Simulation summary

Compound & Symmetry & Functional & Result \\
\hline
Zr2Co2Zn3 intermetallic & C2/m, No. 12 & r²SCAN + SOC & μ_orb of Co (spins ∥ b) 0.047 μB \\
NiPd4 & I4/mmm & r²SCAN + SOC & orbital moment per Ni atom (M ∥ c) 0.071 μB; Ni orbital magnetic moment (spin quantization axis along a) 0.067 μB \\
Sr2Pb2CuFeO6 & Pmc21, No. 26 & r²SCAN + SOC & orbital moment per Fe atom (M ∥ c) 0.016 μB \\
1T-vanadium disulfide & - & r²SCAN + SOC & orbital moment per V atom (M ∥ c) -0.013 μB; V orbital magnetic moment (spin quantization axis along a) -0.019 μB \\
CrFeRu2 intermetallic & P4/mmm, No. 123 & r²SCAN + SOC & orbital moment per Cr atom (M ∥ c) -0.006 μB; Cr orbital magnetic moment (spin quantization axis along a) -0.004 μB \\
Na3Ca2RhO6 (sodium calcium rhodium oxide) & C2/m, No. 12 & r²SCAN + SOC & Rh orbital moment for magnetization along [0.96 0 1] 0.107 μB; μ_orb of Rh (spins ∥ b) 0.102 μB \\
Ni2In-type MnNiGa & - & r²SCAN + SOC & orbital moment per Ni atom (M ∥ c) 0.022 μB; Ni orbital magnetic moment (spin quantization axis along a) 0.025 μB \\